Calculated properties

According to r2SCAN, Nd₂O₁₂S₃ [C2/c] (remark: 4f levels left out) has an energy above hull (E_hull) of 0.0 meV per atom and a ρ of 4.00 g/cm³. When it is measured, the density is 4.07 g/cm³ (monoclinic, single crystal, X-ray density, X-ray diffraction).